Simulation summary

Q: What does HSE06 hybrid DFT give for PbTe2 (space group I4/mcm)?
A: The volume of the unit cell is 398.8 Å³ and the number of formula units Z is 4.

Q: What does GFN1-xTB (tight binding) give for gallium phosphide (GaP) (space group P6₃/mmc)?
A: The volume of the unit cell (4 atoms) is 75.55 Å³.

Task: estimate the DFT (PBEsol) result for Hf₄Ta₃MoGe₄ (space group Pm).
Answer: volume of the unit cell (12 atoms) 210.6 Å³

Task: estimate the r²SCAN+rVV10 result for KAg₂NbSe₄ (space group Ama2).
Answer: volume of the unit cell (Z = 4) 927.7 Å³

Q: What does HSE06 hybrid DFT give for Ba₄FeCoO₆ (space group C2/m)?
A: The volume of the unit cell is 408.9 Å³ and the number of atoms in the cell is 24.

Task: estimate the DFT (PBEsol) result for Mo₂Ni₃P (space group P6₃/mmc).
Answer: volume of the unit cell (12 atoms) 139.8 Å³

Task: estimate the r2SCAN meta-GGA result for Tb₂CdGe₂ (space group P4/mbm).
Answer: volume of the unit cell 224.1 Å³ and number of formula units Z 2

Q: What does PET-OMat-S (machine-learned potential) give for hcp ruthenium?
A: The volume of the unit cell is 27.54 Å³, the number of atoms in the cell is 2 and the volume per atom is 13.77 Å³.

Task: estimate the DFT (PBEsol) result for PdZnIn₄ (space group P4/mmm).
Answer: volume of the unit cell (6 atoms) 131.9 Å³

Q: What does rSCAN give for indium phosphate (InPO₄) (space group F4̄3m)?
A: The volume of the unit cell is 532.8 Å³ and the number of atoms in the cell is 24.

Q: What does DFT (PBEsol) give for LaSiO (space group R3̄m)?
A: The volume of the unit cell (hexagonal axes) is 353.6 Å³ and the number of formula units Z is 6.

Q: What does SevenNet-l3i5 (machine-learned potential) give for Sc2TiAlO6 (space group P4/mmm)?
A: The volume of the unit cell is 105.7 Å³ and the number of atoms in the cell is 10.

Q: What does DFT (PBEsol) give for Y₂InCu₃ (space group P4mm)?
A: The volume of the unit cell is 112.2 Å³, the number of atoms in the cell is 6 and the volume per atom is 18.70 Å³.

Task: estimate the DFT (PBE) result for antifluorite potassium selenide (space group Fm3̄m).
Answer: volume of the unit cell (12 atoms) 464.9 Å³ and volume per atom 38.74 Å³

Task: estimate the DFT (PBEsol) result for TaGe (space group F4̄3m).
Answer: volume of the unit cell 194.4 Å³, number of atoms in the cell 8 and volume per atom 24.30 Å³

Q: What does DFT (PBEsol) give for BaHfSb₂ (space group I4/mmm)?
A: The volume of the unit cell (Z = 4) is 491.3 Å³.

Q: What does DFT (PBEsol) give for K₃TaS₂Se₂ (space group Fmm2)?
A: The volume of the unit cell (Z = 4) is 964.0 Å³ and the volume per atom is 30.12 Å³.

Q: What does r²SCAN+D3(BJ)-ATM give for PtCu₂Al (space group C2/m)?
A: The volume of the unit cell is 103.8 Å³, the number of atoms in the cell is 8 and the volume per atom is 12.98 Å³.

Task: estimate the r²SCAN+rVV10 result for RbPaSe3 (space group P63/mmc).
Answer: volume of the unit cell (10 atoms) 342.8 Å³

Q: What does r²SCAN+rVV10 give for RhAsSe (space group P2₁3)?
A: The volume of the unit cell is 210.7 Å³ and the number of formula units Z is 4.

Q: What does DFT (PBE) give for La₂Pd₄Zn₃Ge₃ (space group P6/mmm)?
A: The volume of the unit cell (12 atoms) is 230.1 Å³.

Task: estimate the MEAM (force field) result for Fe₂Co (space group Fmmm).
Answer: volume of the unit cell (12 atoms) 138.1 Å³ and volume per atom 11.51 Å³

Q: What does DFT (PBEsol) give for WMoSi₄ (space group Cmme)?
A: The volume of the unit cell is 320.8 Å³, the number of atoms in the cell is 24 and the volume per atom is 13.37 Å³.

Task: estimate the DFT (PBEsol) result for Pb₂MgSe₃ (space group Immm).
Answer: volume of the unit cell 309.7 Å³ and number of atoms in the cell 12